Simulation summary

With r²SCAN, from the Fermi surface, we obtain for Li₆B₃Sb (C2/m, #12) a mean plasma frequency of 4.16 eV.
Calculations on the titanium palladium phosphide TiPdP (Pnma, #62) with r²SCAN, from the Fermi surface yield a mean plasma frequency of 2.17 eV.
Calculations on intermetallic Lu₅Ir₂ (C2/c, #15) with r²SCAN, from the Fermi surface yield a mean plasma frequency of 1.78 eV.
Calculations on the barium molybdenum arsenide BaMo₃As₃ (P6₃/m, #176) with r²SCAN+rVV10, from the Fermi surface yield a mean plasma frequency of 1.83 eV.
With r²SCAN, from the Fermi surface, we obtain for the lanthanum chromium carbide LaCrC₂ (Pnma, #62) a mean plasma frequency of 1.76 eV.
Calculations on intermetallic LiScZn₄ (Pmmm, #47) with r²SCAN+rVV10, from the Fermi surface yield a mean plasma frequency of 4.65 eV.
With r²SCAN, from the Fermi surface, we obtain for the niobium telluride Nb₃Te₂ (I4/mmm, #139) a mean plasma frequency of 4.30 eV.
Calculations on CaAuZn (Pnma) with r²SCAN+rVV10, from the Fermi surface yield a mean plasma frequency of 4.97 eV.